Simulation summary

cubic Ga₂PtLi (#225)
functional: PW91
conventional cell volume: 237.3 Å³
number of atoms in the cell: 16

tetragonal Zn₂Rh₄MnGe (#123)
functional: r2SCAN
conventional cell volume: 108.0 Å³
number of atoms in the cell: 8

monoclinic V₇Ba₈O₂₂ (#12)
functional: r2SCAN+U
conventional cell volume (Z = 2): 1109 Å³

orthorhombic Ga₅InPSb₅ (#25)
functional: PBEsol
conventional cell volume (12 atoms): 334.5 Å³

monoclinic Ca₅N₂S₂ (#12)
functional: r2SCAN
conventional cell volume (18 atoms): 371.5 Å³

CsCd3AuTe4 (I-4m2)
functional: r2SCAN+rVV10
conventional cell volume: 657.0 Å³
number of formula units Z: 2

orthorhombic LiCs₂Cl₃ (#63)
functional: r2SCAN+rVV10
conventional cell volume (Z = 4): 735.6 Å³
volume per atom: 30.65 Å³

orthorhombic In₄NSb₃ (#38)
functional: PBEsol
conventional cell volume: 460.1 Å³
number of atoms in the cell: 16

monoclinic Al₇InN₅P₃ (#6)
functional: TM
conventional cell volume: 226.6 Å³
number of formula units Z: 1

Sr2CuAg3Te4 (C222)
functional: r2SCAN
conventional cell volume (20 atoms): 541.6 Å³

HgZn7S7Se (P3m1)
functional: r2SCAN
conventional cell volume (16 atoms): 329.9 Å³

FeCo2 (P-3m1)
functional: r2SCAN
conventional cell volume (Z = 1): 33.69 Å³